PBEsol+DMFT gives Mn₃STe₂ (Imm2) (cell parameters taken from Zn₃STe₂) a largest lasting moment of a d shell in the paramagnet of 4.731 μB and a largest instantaneous moment of a d shell of 4.759 μB. r2SCAN+rVV10 predicts that PbAuF4 (P-1) has an energy above hull of 18 meV/atom, a cohesive energy of 3.59 eV/atom, a density of 8.39 g/cm³ and a formation energy with spin-orbit coupling of -1.788 eV/atom. DFT (r2SCAN) gives the 155Gd Mössbauer spectrum of Gd₃MnGaS₇ (P6₃) an isomer shift against a source in SmPd3 (Gd) of 0.58 mm/s, a quadrupole coupling (Gd) of -4.80 mm/s, a field gradient Vzz (Gd) of -10.9 ×10²¹ V/m² and a field gradient's asymmetry (Gd) of 0.35. r2SCAN+rVV10 with HSE06 band edges gives a thallium-site vacancy in TlLaGeSe₄ (Pbca) (growth conditions most conducive to defect formation) (remark: further charges may be stable) a formation energy with Fermi level at valence band top (charge 0) of 0.86 eV and a formation energy with Fermi level at valence band top (charge -1) of 0.96 eV. rev-vdW-DF2 predicts that ordered Sn₀.₄Si₀.₁Ge₀.₅ (R3m) has a volume of 28 Å³ per atom. r2SCAN+rVV10 predicts that a Ba₂MgWO₆ (111) [Fm-3m]/AlGa₃N₄ (010) [Cm] [wurtzite (11-20)] stack has a work of separation of 1.36 J/m², a shortest distance across of 1.81 Å and an interface dipole of -2.78 eV. DFT (r2SCAN) gives LiTaO3 (Pm-3m) a computed smallest direct gap of 3.653 eV. In the lab, LiTaO3 (R3c) shows a smallest direct gap of 4.9 eV (298 K). DFT (r2SCAN) gives La₂Cu₃AlGe₄ (P-4m2) a permittivity at 633 nm (ε1) of 4.4 and a permittivity at 633 nm (ε2) of 23. DFT (r2SCAN) gives InAlO₃ (Pnma) a lattice thermal conductivity in its best direction at 300 K by the Boltzmann equation in r2SCAN of 21.19 W/(m K). DFT (r2SCAN) gives PtP2O6 (Pmna) an electron Frohlich coupling of 3.34 and a mean longitudinal polar phonon of 99 meV. r2SCAN+rVV10 predicts that Tl₂BiSbTe₄ (P2/m) has an energy above hull of 2 meV/atom, a cohesive energy of 2.80 eV/atom, a density of 7.63 g/cm³ and a formation energy with spin-orbit coupling of -0.237 eV/atom. r2SCAN+SOC predicts that hole carriers in Mg₃MoN₄ (C2/m) has a Seebeck coefficient at 300 K (doping 1e+18 per cm³) of 501 μV/K, a Seebeck coefficient at 300 K (doping 1e+19 per cm³) of 306 μV/K, a Seebeck coefficient at 300 K (doping 1e+20 per cm³) of 130 μV/K and a Seebeck coefficient at 300 K (doping 1e+21 per cm³) of 35 μV/K.